{"compound": "rubidium holmium erbium telluride Rb₃Ho₂ErTe₆", "space_group": "C2/m, monoclinic", "method": "r2SCAN+rVV10", "mean electron effective mass [m_e]": 0.47}
{"compound": "potassium manganese chromium fluoride KMnCrF₆", "space_group": "P3̄1c, trigonal", "method": "r2SCAN+U", "mean electron effective mass [m_e]": 26.00}
{"compound": "CsPdO6I", "space_group": "P312", "method": "r2SCAN", "mean electron effective mass [m_e]": 2.13}
{"compound": "SrMgNBr", "space_group": "R3̄m, rhombohedral", "method": "PBEsol", "mean electron effective mass [m_e]": 0.22}
{"compound": "C16H13NO3S2", "space_group": "P21", "method": "r2SCAN+rVV10", "mean electron effective mass [m_e]": 9.70}
{"compound": "RbK2H2F", "space_group": "I4/mmm", "method": "r2SCAN", "mean electron effective mass [m_e]": 0.83}
{"compound": "AgCo(SO₄)₂", "space_group": "P1̄, triclinic", "method": "r2SCAN+U", "mean electron effective mass [m_e]": 44.00}
{"compound": "cesium strontium vanadium chloride Cs₂SrVCl₆", "space_group": "Fm3̄m, cubic", "method": "r2SCAN+U+rVV10", "mean electron effective mass [m_e]": 2.00}
{"compound": "calcium molybdenum nitride Ca₂MoN₃", "space_group": "P1̄, triclinic", "method": "r2SCAN", "mean electron effective mass [m_e]": 0.94}
{"compound": "thallium yttrium plutonium selenide Tl₄Y₃PuSe₈", "space_group": "R3̄m, rhombohedral", "method": "r2SCAN+rVV10", "mean electron effective mass [m_e]": 11.00}
{"compound": "cobalt titanium iodide CoTiI₆", "space_group": "C2/m, monoclinic", "method": "r2SCAN+U+rVV10", "mean electron effective mass [m_e]": 5.10}
{"compound": "K4Ba2GeP4", "space_group": "Cc", "method": "r2SCAN+rVV10", "mean electron effective mass [m_e]": 0.32}